{"formula": "F-43m InAs(110) on I-42d CuAlTe2(110)", "xc": "r²SCAN+rVV10", "interfacial work of separation [J/m2]": 1.19, "shortest interatomic distance across the interface [angstrom]": 2.34, "potential energy step across the interfacial dipole layer [eV]": -0.15}
{"formula": "Cu(111) [Fm-3m] covered by TaN(100) [Fm-3m]", "xc": "r²SCAN+rVV10", "interfacial work of separation [J/m2]": 2.27, "shortest interatomic distance across the interface [angstrom]": 2.56, "contact potential difference (CPD) [eV]": -1.81}
{"formula": "R-3m Bi2GeTe4(0001) on P-3m1 Ag2BaS2(0001)", "xc": "r²SCAN+rVV10", "interfacial work of separation [J/m2]": 0.52, "shortest interatomic distance across the interface [angstrom]": 2.85, "dipole potential step across the interface [eV]": -0.48}
{"formula": "Fm-3m MgS(100) on Pbam Bi2Al4O9(001)", "xc": "r²SCAN+rVV10", "interfacial work of separation [J/m2]": 0.37, "shortest interatomic distance across the interface [angstrom]": 2.03, "dipole potential step across the interface [eV]": 1.08}
{"formula": "AgIn5Se8(001) [P-42m] covered by InGaP2(100) [P-4m2] [zincblende (110)]", "xc": "r²SCAN+rVV10", "interfacial work of separation [J/m2]": 0.38, "shortest interatomic distance across the interface [angstrom]": 2.43, "dipole potential step across the interface [eV]": -0.24}
{"formula": "Zr5Te6(10-11) [P-3m1] covered by Na(110) [Im-3m]", "xc": "r²SCAN+rVV10", "interfacial work of separation [J/m2]": 0.806, "shortest interatomic distance across the interface [angstrom]": 3.00, "contact potential difference (CPD) [eV]": -1.12}
{"formula": "BAs(110) [F-43m] covered by Cu(110) [Fm-3m], coincidence cell 3", "xc": "r²SCAN+rVV10", "remark": "this method failed a lab check: work of separation", "interfacial work of separation [J/m2]": 1.87}
{"formula": "Ca2Al2O5(010) [Ima2] covered by InNbO4(010) [P2/c]", "xc": "r²SCAN+rVV10", "interfacial work of separation [J/m2]": 1.91, "shortest interatomic distance across the interface [angstrom]": 1.84, "dipole potential step across the interface [eV]": -0.276}
{"formula": "RbSmO2(0001) [R-3m] covered by Ir4Si5(100) [P2_1/m]", "xc": "r²SCAN+rVV10", "remark": "this method failed a lab check: work of separation", "interfacial work of separation [J/m2]": 0.50}
{"formula": "InSb(110) [F-43m] covered by NbN(100) [Fm-3m]", "xc": "r²SCAN+rVV10", "remark": "this method failed a lab check: work of separation", "interfacial work of separation [J/m2]": 1.02}
{"formula": "Nd2O3(0001) [P-3m1] covered by SrTiO3(100) [Pm-3m]", "xc": "r²SCAN+rVV10", "interfacial work of separation [J/m2]": 1.37, "shortest interatomic distance across the interface [angstrom]": 1.93, "dipole potential step across the interface [eV]": 0.152}
{"formula": "LaSe(100) [Fm-3m] covered by Ag(100) [Fm-3m]", "xc": "r²SCAN+rVV10", "interfacial work of separation [J/m2]": 1.29, "shortest interatomic distance across the interface [angstrom]": 2.79, "contact potential difference (CPD) [eV]": 1.98}
{"formula": "P-4m2 CdZnTe2(100) [zincblende (110)] on Pnma Bi2S3(100)", "xc": "r²SCAN+rVV10", "interfacial work of separation [J/m2]": 0.24, "shortest interatomic distance across the interface [angstrom]": 2.68, "dipole potential step across the interface [eV]": 0.10}
{"formula": "SiC(110) [F-43m] covered by SrSn(010) [Cmcm]", "xc": "r²SCAN+rVV10", "remark": "this method failed a lab check: work of separation", "interfacial work of separation [J/m2]": 1.58}
{"formula": "ScAlN2(010) [Pmc2_1] [wurtzite (10-10)] covered by Cu3PSe4(110) [Pmn2_1]", "xc": "r²SCAN+rVV10", "interfacial work of separation [J/m2]": 1.19, "shortest interatomic distance across the interface [angstrom]": 1.93, "dipole potential step across the interface [eV]": 1.92}
{"formula": "MoTe2(0001) [P6_3/mmc] covered by RbNdS2(0001) [R-3m]", "xc": "r²SCAN+rVV10", "interfacial work of separation [J/m2]": 0.220, "shortest interatomic distance across the interface [angstrom]": 3.65, "dipole potential step across the interface [eV]": -2.23}
{"formula": "Fm-3m Rh(111) on Pm-3m LaCd(111)", "xc": "r²SCAN+rVV10", "interfacial work of separation [J/m2]": 3.66, "shortest interatomic distance across the interface [angstrom]": 2.61, "contact potential difference (CPD) [eV]": 2.66}
{"formula": "SrZnO2(001) [Pnma] covered by Pt(111) [Fm-3m]", "xc": "r²SCAN+rVV10", "remark": "this method failed a lab check: work of separation", "interfacial work of separation [J/m2]": 1.77}
{"formula": "ZnSiAs2(110) [I-42d] covered by CaBr2(010) [Pnnm]", "xc": "r²SCAN+rVV10", "interfacial work of separation [J/m2]": 0.45, "shortest interatomic distance across the interface [angstrom]": 2.34, "dipole potential step across the interface [eV]": 0.04}
{"formula": "Cu3VS4(110) [P-43m] covered by MoS2(0001) [R3m]", "xc": "r²SCAN+rVV10", "interfacial work of separation [J/m2]": 0.484, "shortest interatomic distance across the interface [angstrom]": 2.18, "dipole potential step across the interface [eV]": -0.176}
{"formula": "MgV2O6(001) [C2/m] covered by MgF2(100) [P4_2/mnm]", "xc": "r²SCAN+rVV10", "interfacial work of separation [J/m2]": 0.45, "shortest interatomic distance across the interface [angstrom]": 2.20, "dipole potential step across the interface [eV]": 1.27}
{"formula": "MoTe2(0001) [P6_3/mmc] covered by RbSmSe2(0001) [R-3m], coincidence cell 2", "xc": "r²SCAN+rVV10", "interfacial work of separation [J/m2]": 0.269, "shortest interatomic distance across the interface [angstrom]": 3.60, "dipole potential step across the interface [eV]": -2.72}
{"formula": "P63/mmc InSe(0001) on P63/mmc MoS2(0001)", "xc": "r²SCAN+rVV10", "interfacial work of separation [J/m2]": 0.244, "shortest interatomic distance across the interface [angstrom]": 3.47, "dipole potential step across the interface [eV]": 0.0311}
{"formula": "AlInN2(100) [Pmc2_1] [wurtzite (11-20)] covered by TmMg(110) [Pm-3m]", "xc": "r²SCAN+rVV10", "remark": "this method failed a lab check: work of separation", "interfacial work of separation [J/m2]": 2.80}
{"formula": "I-42d ZnSnSb2(110) on F-43m YPtSb(110)", "xc": "r²SCAN+rVV10", "interfacial work of separation [J/m2]": 1.64, "shortest interatomic distance across the interface [angstrom]": 2.73, "dipole potential step across the interface [eV]": 0.66}
{"formula": "NaF(100) [Fm-3m] covered by BaTe(100) [Fm-3m]", "xc": "r²SCAN+rVV10", "interfacial work of separation [J/m2]": 0.313, "shortest interatomic distance across the interface [angstrom]": 2.87, "dipole potential step across the interface [eV]": 1.10}
{"formula": "P63/mmc WS2(0001) on I41/amd SrCu2O2(100)", "xc": "r²SCAN+rVV10", "interfacial work of separation [J/m2]": 0.614, "shortest interatomic distance across the interface [angstrom]": 2.22, "dipole potential step across the interface [eV]": 0.393}
{"formula": "LuRh2(111) [Fd-3m] covered by MnIr(101) [P4/mmm]", "xc": "r²SCAN+rVV10", "interfacial work of separation [J/m2]": 4.48, "shortest interatomic distance across the interface [angstrom]": 2.64, "contact potential difference (CPD) [eV]": -0.131}
{"formula": "R-3 Ba2BiSbO6(11-20) on F-43m NbFeSb(110)", "xc": "r²SCAN+rVV10", "interfacial work of separation [J/m2]": 2.42, "shortest interatomic distance across the interface [angstrom]": 1.91, "dipole potential step across the interface [eV]": -0.248}
{"formula": "Cmcm ZrSi(010) on Im-3m W(111), fit 4", "xc": "r²SCAN+rVV10", "interfacial work of separation [J/m2]": 3.83, "shortest interatomic distance across the interface [angstrom]": 2.55, "contact potential difference (CPD) [eV]": 0.302}
{"formula": "CaS(100) [Fm-3m] covered by NiSb2(101) [Pnnm]", "xc": "r²SCAN+rVV10", "remark": "this method failed a lab check: work of separation", "interfacial work of separation [J/m2]": 0.41}
{"formula": "KAgO(101) [I4/mmm] covered by Na2Se(111) [Fm-3m]", "xc": "r²SCAN+rVV10", "interfacial work of separation [J/m2]": 0.450, "shortest interatomic distance across the interface [angstrom]": 2.29, "dipole potential step across the interface [eV]": 1.16}